Simulation summary

Calculations on CeNF (P4/nmm) (absolute temperature 600 K) with r2SCAN meta-GGA yield a median phonon group velocity (heat-carrying modes, minimum-κ direction) of 2.1 km s⁻¹ and a median lifetime of the phonons responsible for heat conduction along the hardest heat-flow direction of 3.0 ps.

Calculations on ordered GeTe0.5S0.5 (P2_1/m) (absolute temperature 300 K) with r2SCAN meta-GGA yield a median phonon group velocity (heat-carrying modes, κ_max direction) of 1.3 km s⁻¹ and a median relaxation time of heat-carrying phonons along the highest-κ direction of 3.1 ps.

With r2SCAN meta-GGA, we obtain for LaBiO2Se (P2_1/m) (absolute temperature 300 K) a median phonon group velocity (heat-carrying modes, minimum-κ direction) of 1.5 km s⁻¹ and a median lifetime of the phonons responsible for heat conduction along the hardest heat-flow direction of 11 ps.

With r2SCAN+rVV10, we obtain for δ-gallium selenide (P6_3mc) (absolute temperature 600 K) a median phonon group velocity (heat-carrying modes, minimum-κ direction) of 1.2 km s⁻¹ and a median lifetime of the phonons responsible for heat conduction along the hardest heat-flow direction of 43 ps.

With r2SCAN+rVV10, we obtain for ZrSe2S (P2_1/m) (absolute temperature 300 K) a median phonon group velocity (heat-carrying modes, minimum-κ direction) of 1.7 km s⁻¹ and a median lifetime of the phonons responsible for heat conduction along the hardest heat-flow direction of 31 ps.

With r2SCAN+U, we obtain for CsMnGa2(PO4)3·2H2O (C2/c) (at 300 K) a median phonon group velocity (heat-carrying modes) of 2.3 km s⁻¹.

With r2SCAN+rVV10, we obtain for germanium disulfide (GeS2) (Ibam) (absolute temperature 300 K) a median phonon group velocity (heat-carrying modes, minimum-κ direction) of 1.2 km s⁻¹ and a median lifetime of the phonons responsible for heat conduction along the hardest heat-flow direction of 6.2 ps.

With r2SCAN+rVV10, we obtain for Sr3SbN (P63/mmc) (at 300 K) a median phonon group velocity (heat-carrying modes, minimum-κ direction) of 1.7 km s⁻¹ and a median lifetime of the phonons responsible for heat conduction along the hardest heat-flow direction of 7.8 ps.